Simulation summary

- MgZn$_7$Se$_8$ (F-43m), Zn-site vacancy, 4b position, fractional coordinates 0.5, 0.5, 0.5, optimal growth conditions for forming the defect: r²SCAN with HSE06 band edges formation energy with Fermi level at valence band top (charge +2) 1.43 eV, formation energy with Fermi level at valence band top (charge +1) 2.77 eV, formation energy with Fermi level at valence band top (charge 0) 2.39 eV, formation energy with Fermi level at valence band top (charge -1) 2.59 eV, formation energy with Fermi level at valence band top (charge -2) 3.69 eV
- tritin tetroxide (Sn$_3$O$_4$) (P2$_1$/c), F replacing O, 4e position (0.23, 0.68, 0.5), grown under conditions most conducive to this defect: r²SCAN+rVV10 with HSE06 band edges formation energy with Fermi level at valence band top (charge +1) -0.82 eV, formation energy with Fermi level at valence band top (charge 0) 1.28 eV, formation energy with Fermi level at valence band top (charge -1) 3.13 eV
- CaMg$_2$Bi$_2$ (P-3m1), Mg-site vacancy, in the growth limit that most favours this defect: r²SCAN+rVV10 with HSE06 band edges formation energy with Fermi level at valence band top (charge 0) 1.49 eV, formation energy with Fermi level at valence band top (charge -1) 1.51 eV, formation energy with Fermi level at valence band top (charge -2) 1.57 eV
- HgCd$_3$Cl$_8$ (R-3m), H interstitial, in the growth limit that most favours this defect: r²SCAN+rVV10 with HSE06 band edges (remark: further charges may be stable) formation energy with Fermi level at valence band top (charge +1) -0.80 eV, formation energy with Fermi level at valence band top (charge -1) 4.59 eV
- Si$_2$Se$_3$S (Cm), N replacing S, in the growth limit that most favours this defect: r²SCAN+rVV10 with HSE06 band edges (remark: further charges may be stable) formation energy with Fermi level at valence band top (charge 0) 2.46 eV, formation energy with Fermi level at valence band top (charge -1) 3.73 eV
- barium orthovanadate (Ba$_3$V$_2$O$_8$) (R-3m), O-site vacancy, Wyckoff 6c, x = 0, y = 0, z = 0.33, in the chemical potential limit that most favors the defect: r²SCAN with HSE06 band edges (remark: further charges may be stable) formation energy with Fermi level at valence band top (charge +2) -6.25 eV, formation energy with Fermi level at valence band top (charge +1) -2.95 eV, formation energy with Fermi level at valence band top (charge 0) 0.80 eV
- InAl$_4$Sb$_5$ (Imm2), Mg replacing Al, Wyckoff 4d, x = 0, y = 0.2, z = 0.0, most favourable chemical potentials for this defect: r²SCAN+rVV10 with HSE06 band edges formation energy with Fermi level at valence band top (charge 0) 0.82 eV, formation energy with Fermi level at valence band top (charge -1) 0.85 eV
- Ba$_3$Bi$_2$(PO$_4$)$_4$ (C2/c), O-site vacancy, 8f position, fractional coordinates 0.07, 0.32, 0.4, synthesis conditions most favouring the defect: r²SCAN with HSE06 band edges (remark: further charges may be stable) formation energy with Fermi level at valence band top (charge +2) -4.07 eV, formation energy with Fermi level at valence band top (charge +1) -0.38 eV, formation energy with Fermi level at valence band top (charge 0) 2.10 eV